Simulation summary

ZrHf2Se (space group Cmcm) by r2SCAN → density of states within about 0.4 eV of the Fermi energy 0.571 states/eV per atom
Cu4Ru2NiAl9 (space group P4mm) by vdW-DF-C09 → density of states within about 0.4 eV of the Fermi energy 0.283 states/eV per atom
ordered Mo1.5W0.5IrCu (space group C222) by r2SCAN → density of states within about 0.4 eV of the Fermi energy 0.913 states/eV per atom, highest zone-center phonon frequency of the computed cell 229.7 cm⁻¹, ΔE_mix vs. I4/mmm W2IrCu and I4/mmm Mo2IrCu -2.705 meV/atom
LaRuRhPt3 (space group Imma) by r2SCAN → density of states within about 0.4 eV of the Fermi energy 0.870 states/eV per atom, shear modulus (VRH average) 79.74 GPa, modulus of elasticity (Hill average) 210.5 GPa, Voigt-Reuss-Hill Poisson ratio ν_VRH 0.320, polycrystalline longitudinal sound velocity 4.609 km/s, isotropic aggregate VS 2.372 km/s